Ba$_4$Li$_3$AgCu$_4$As$_8$ (space group I-42m, #121) | SevenNet-0 (machine-learned potential) | unit cell volume (40 atoms) 856.7 Å³ | volume per atom 21.42 Å³
Ti$_3$Sb (space group I4/mcm, #140) | PET-OMat-S (machine-learned potential) | cell volume V 591.0 Å³ | number of atoms in the cell 32
orthorhombic BiNbO$_4$ | r2SCAN+rVV10 | cell volume V (24 atoms) 330.7 Å³
Ga$_3$O$_3$N (space group Imm2, #44) | r2SCAN+rVV10 | unit cell volume 286.4 Å³ | number of formula units Z 4
FeTa$_2$O$_6$ (space group C2/m, #12) | PBEsol | unit-cell volume (Z = 2) 219.1 Å³
La$_2$RuGa$_2$Ge$_4$ (space group I4/mmm, #139) | r²SCAN | unit-cell volume 360.0 Å³ | number of atoms in the cell 18
Cd$_5$S$_4$Se (space group Imm2, #44) | MACE-MPA-0 (machine-learned potential) | unit-cell volume 540.7 Å³ | number of formula units Z 2
K$_2$LiCuTe$_2$ (space group P-6m2, #187) | r2SCAN+rVV10 | unit-cell volume 173.8 Å³ | number of atoms in the cell 6 | volume per atom 28.97 Å³
C4S6 (space group P21/c) | LDA | cell volume V 338.1 Å³ | number of formula units Z 2 | volume per atom 16.91 Å³
Rb2KTlCl4 (space group P2/m) | HSE06 | unit-cell volume (8 atoms) 280.5 Å³
ScGaO$_3$ (space group C2/m, #12) | MACE-MPA-0+D3(BJ) (machine-learned potential) | cell volume 238.1 Å³ | number of atoms in the cell 20
C10H10N2O3 (space group P21) | r2SCAN+rVV10 | unit-cell volume (50 atoms) 460.5 Å³
CaGaGeH (space group P3m1, #156) | PBE | unit cell volume (Z = 1) 72.24 Å³
SrAs$_2$ (space group P2$_1$/m, #11) | HSE06 | cell volume V (6 atoms) 154.8 Å³
Tl$_2$Ba$_2$O$_5$ (space group Pnma, #62) | r²SCAN | cell volume (36 atoms) 661.3 Å³
BaFe2Se4 (space group I4/m) | r²SCAN | unit cell volume (14 atoms) 365.3 Å³ | volume per atom 26.09 Å³